* tetragonal MoO4Sr: r2SCAN+rVV10 electron effective mass for density of states calculations 3.04 mₑ, hole density-of-states effective mass 6.44 mₑ, minimum energy separation to the next conduction band for states near the CBM 0.09 eV, electron effective mass in the lightest direction 2.24 mₑ, maximum directional electron effective mass 6.70 mₑ, energy separation between the CBM and the opposite-spin conduction band edge 0.00 eV